r²SCAN gives monoclinic GeTeS [P21/c, No. 14] a conventional cell volume (48 atoms) of 1506 Å³ and a volume per atom of 31.38 Å³.
r2SCAN+D3(BJ) gives trigonal YbBr2 [P-3m1, No. 164] a conventional cell volume (Z = 1) of 95.14 Å³ and a volume per atom of 31.71 Å³.
r²SCAN predicts that RbNa2B3O6 [Cc] has a conventional cell volume of 628.3 Å³ and a number of formula units Z of 4.
LDA gives monoclinic Ga2ScYN4 [P2/m, No. 10] a conventional cell volume (Z = 1) of 86.46 Å³.
r2SCAN+rVV10 predicts that orthorhombic SrBaAs3 [Cmmm, No. 65] has a conventional cell volume of 570.6 Å³ and a number of atoms in the cell of 20.
PBEsol gives tetragonal AgCaSi3 [I4mm, No. 107] a conventional cell volume (10 atoms) of 183.6 Å³.
vdW-DF-cx predicts that orthorhombic CdBaS2 [Cmc21, No. 36] has a conventional cell volume (Z = 4) of 423.0 Å³.
PBEsol predicts that KNaMg2Bi2 [P4mm] has a conventional cell volume of 185.7 Å³, a number of atoms in the cell of 6 and a volume per atom of 30.94 Å³.
HSEsol predicts that orthorhombic SnHgAg2Se4 [Pmn21, No. 31] has a conventional cell volume of 434.9 Å³ and a number of atoms in the cell of 16.
PBE predicts that rhombohedral Cd4SeTe3 [R3m, No. 160] has a conventional cell volume (hexagonal axes) of 833.2 Å³, a number of formula units Z of 3 and a volume per atom of 34.71 Å³.
PBE gives trigonal GaAgO2 [P3m1, No. 156] a conventional cell volume of 55.85 Å³, a number of formula units Z of 1 and a volume per atom of 13.96 Å³.
r2SCAN+rVV10 gives AgZn2Al [Pmmn] a conventional cell volume (8 atoms) of 121.3 Å³.
r2SCAN+rVV10 predicts that rhombohedral HfCdO3 [R-3, No. 148] has a conventional cell volume (hexagonal axes) of 389.9 Å³, a number of formula units Z of 6 and a volume per atom of 13.00 Å³.
PBE predicts that rock-salt KCl [Fm-3m] has a conventional cell volume (8 atoms) of 259.7 Å³.
PBE gives rhombohedral Sn2CdCaO6 [R3, No. 146] a conventional cell volume (hexagonal axes, 30 atoms) of 412.9 Å³.
r²SCAN gives rhombohedral RuLiO3 [R-3, No. 148] a conventional cell volume (hexagonal axes, 30 atoms) of 290.1 Å³.
PBEsol gives tetragonal Pd3Nb2Ta [P4/mmm, No. 123] a conventional cell volume of 94.60 Å³ and a number of atoms in the cell of 6.
LDA gives Sc3AlN4 [Cmmm] a conventional cell volume of 163.6 Å³, a number of formula units Z of 2 and a volume per atom of 10.23 Å³.
WC gives tetragonal Al2Cu2Zn2ZrHf [P-4m2, No. 115] a conventional cell volume of 120.8 Å³, a number of formula units Z of 1 and a volume per atom of 15.10 Å³.
SevenNet-l3i5 (machine-learned potential) gives monoclinic TaW3Si5 [Cm, No. 8] a conventional cell volume of 264.7 Å³ and a number of formula units Z of 2.
r²SCAN predicts that orthorhombic Mn6WNb [Cmme, No. 67] has a conventional cell volume (32 atoms) of 495.0 Å³.
r2SCAN+rVV10 gives orthorhombic Sn2Zn3P4Te [Cmc21, No. 36] a conventional cell volume of 935.2 Å³ and a number of formula units Z of 4.
r²SCAN gives ZrGaSe [P4/nmm] a conventional cell volume (6 atoms) of 116.3 Å³ and a volume per atom of 19.39 Å³.
r²SCAN gives Zn2GeSiAs4 [I-4] a conventional cell volume (16 atoms) of 351.3 Å³ and a volume per atom of 21.95 Å³.
PBE gives orthorhombic TiWO4 [Cmmm, No. 65] a conventional cell volume of 133.1 Å³, a number of atoms in the cell of 12 and a volume per atom of 11.09 Å³.
r²SCAN gives hexagonal Zn3Cu2Ce [P6/mmm, No. 191] a conventional cell volume (6 atoms) of 98.28 Å³ and a volume per atom of 16.38 Å³.
PBE predicts that orthorhombic Bi6Mn4Ba3Sb2 [Pbam, No. 55] has a conventional cell volume of 958.8 Å³, a number of atoms in the cell of 30 and a volume per atom of 31.96 Å³.
PBEsol predicts that tetragonal W3Zr2N5 [I4/mmm, No. 139] has a conventional cell volume of 214.2 Å³ and a number of atoms in the cell of 20.
AM05 gives orthorhombic SnPt2Y2 [Immm, No. 71] a conventional cell volume of 213.5 Å³ and a number of formula units Z of 2.
r²SCAN predicts that orthorhombic TiSiO4 [Cmmm, No. 65] has a conventional cell volume of 109.1 Å³ and a number of formula units Z of 2.
PET-MAD-S 1.6 (machine-learned potential) gives orthorhombic InHf2B2 [Cmmm, No. 65] (remark: doubtful: it relaxed to a cell whose proportions differ from the given one's by over 8%) a conventional cell volume of 152.0 Å³ and a number of formula units Z of 2.
LDA predicts that Sc7PS5 [Cmcm] has a conventional cell volume (Z = 4) of 885.6 Å³ and a volume per atom of 17.03 Å³.